Calculated properties

When monoclinic AlSr2SiP [P2_1/m] is calculated with r2SCAN+rVV10, the electric field gradient V_zz at Al is 5.07 ×10²¹ V/m², the Al-site field-gradient asymmetry parameter is 0.24, the unsigned quadrupole coupling constant (QCC) of Al is 18.0 MHz, the highest Al NQR frequency is 5.33 MHz, the electric field gradient V_zz at Si is 1.37 ×10²¹ V/m² and the Si-site field-gradient asymmetry parameter is 0.28. When CsLi2TaSe4 [Ama2] is calculated with r2SCAN+rVV10, the electric field gradient V_zz at Cs is -3.59 ×10²¹ V/m², the Cs-site field-gradient asymmetry parameter is 1, the unsigned quadrupole coupling constant (QCC) of Cs is 0.297 MHz, the highest Cs NQR frequency is 0.057 MHz, the electric field gradient V_zz at Ta is -7.37 ×10²¹ V/m² and the Ta-site field-gradient asymmetry parameter is 0.61. When SrCoCuGe2 [I-4m2] is calculated with r2SCAN meta-GGA, the electric field gradient V_zz at Ge is 10.1 ×10²¹ V/m², the Ge-site field-gradient asymmetry parameter is 0.23, the unsigned quadrupole coupling constant (QCC) of Ge is 47.8 MHz and the highest Ge NQR frequency is 7.93 MHz. We ran r2SCAN meta-GGA on tetragonal calcium manganese palladium antimonide Ca2MnPd3Sb4 [P-4m2] and found that its electric field gradient V_zz at Ca is 0.88 ×10²¹ V/m², its Ca-site field-gradient asymmetry parameter is 0.12, its unsigned quadrupole coupling constant (QCC) of Ca is 0.865 MHz, its highest Ca NQR frequency is 0.185 MHz and its electric field gradient V_zz at Mn is -0.04 ×10²¹ V/m².